At the revTPSS level, D022 TaPd3 (I4/mmm) shows a unit cell volume (Z = 2) of 119.9 Å³ and a volume per atom of 14.99 Å³.
According to GGA-PBEsol, NiAg2Cu2Al5 (Cm, #8) has a cell volume of 294.1 Å³, a number of formula units Z of 2 and a volume per atom of 14.71 Å³.
According to r²SCAN, HfTiNb2Ge2 (Fmm2, #42) has a unit-cell volume of 422.5 Å³ and a number of formula units Z of 4.
According to SevenNet-l3i5 (machine-learned potential), Sc6SnGeS4 (C2/m, #12) has a unit-cell volume (24 atoms) of 465.4 Å³ and a volume per atom of 19.39 Å³.